Calculated properties

Q: What does DFT (PBE) give for WNa2O4 (Cmcm)?
A: The unit-cell volume (28 atoms) is 444.3 Å³.

Task: estimate the DFT (PBE) result for CoPdNi2 (C2/m).
Answer: conventional cell volume (Z = 2) 97.13 Å³

Task: estimate the DFT (PBEsol) result for zircon-type YAsO4 (I41/amd).
Answer: conventional cell volume (24 atoms) 314.3 Å³ and volume per atom 13.10 Å³

Q: What does r²SCAN+SOC give for Ir2ZnAl (P4/mmm)?
A: The conventional cell volume (4 atoms) is 53.75 Å³.

Q: What does rev-vdW-DF2 give for hexagonal Bi2Ge2Te5 (P-3m1)?
A: The unit-cell volume is 281.2 Å³, the number of atoms in the cell is 9 and the volume per atom is 31.24 Å³.

Task: estimate the PET-OMat-S (machine-learned potential) result for Y3As4 (I-43d).
Answer: volume of the unit cell 642.4 Å³ and number of atoms in the cell 28

Q: What does r2SCAN meta-GGA give for GdNi4As2 (P42/mnm)?
A: The volume of the conventional unit cell (14 atoms) is 196.3 Å³.

Q: What does DFT (PBEsol) give for PbSnK2F6 (Pm)?
A: The unit cell volume is 205.2 Å³, the number of formula units Z is 1 and the volume per atom is 20.52 Å³.

Q: What does PET-MAD-S 1.6 (machine-learned potential) give for ordered Sc0.5In0.5N (I41/amd)?
A: The unit cell volume is 191.1 Å³ and the number of atoms in the cell is 16.

Task: estimate the PET-OMAD-S (machine-learned potential) result for AlIn3P4 (Amm2).
Answer: conventional cell volume 385.2 Å³, number of formula units Z 2 and volume per atom 24.08 Å³

Q: What does r2SCAN meta-GGA give for TmSeO3Cl (Pnma)?
A: The unit cell volume (24 atoms) is 428.4 Å³.

Task: estimate the r²SCAN+rVV10 result for NaSb (P21/c).
Answer: unit-cell volume (16 atoms) 466.7 Å³

Q: What does PET-OMAD-S (machine-learned potential) give for WMo3Ta4 (P4/mmm)?
A: The unit cell volume is 130.9 Å³, the number of formula units Z is 1 and the volume per atom is 16.36 Å³.

Task: estimate the PET-MAD-S 1.6 (machine-learned potential) result for ordered In0.5Ga0.5As (Amm2).
Answer: conventional cell volume 518.2 Å³, number of atoms in the cell 24 and volume per atom 21.59 Å³

Task: estimate the r²SCAN+SOC result for Ga2PN (P4/mmm).
Answer: volume of the conventional unit cell 53.29 Å³, number of formula units Z 1 and volume per atom 13.32 Å³

Q: What does PET-OMAD-S+D3(BJ) (machine-learned potential) give for GeSi5C6 (P31m)?
A: The unit cell volume is 125.0 Å³ and the number of formula units Z is 1.

Task: estimate the PBE+D3 result for SiSb2 (Pa-3).
Answer: unit cell volume 302.9 Å³ and number of atoms in the cell 12

Q: What does DFT (PBE) give for Zn5CdS5Se (P3m1)?
A: The unit-cell volume is 259.3 Å³ and the number of formula units Z is 1.

Q: What does r²SCAN+D3(BJ) give for BiOI (Pnma)?
A: The conventional cell volume is 307.2 Å³ and the number of formula units Z is 4.

Task: estimate the DFT (PBEsol) result for In2Pd3 (I4/mmm).
Answer: cell volume V (10 atoms) 165.8 Å³

Q: What does r²SCAN+rVV10 give for C12H24S4 (P21)?
A: The volume of the unit cell (80 atoms) is 739.2 Å³ and the volume per atom is 9.240 Å³.

Task: estimate the PET-OMat-S+D3(BJ) (machine-learned potential) result for Ti2ZrS3H3Br3 (Cm).
Answer: unit-cell volume 381.0 Å³ and number of formula units Z 2

Task: estimate the GFN1-xTB (tight binding) result for C (R-3m).
Answer: volume of the conventional unit cell (hexagonal axes, 12 atoms) 104.4 Å³

Task: estimate the r²SCAN+D4 result for ordered ZnS0.6Se0.4 (Cm).
Answer: conventional cell volume (20 atoms) 411.1 Å³ and volume per atom 20.56 Å³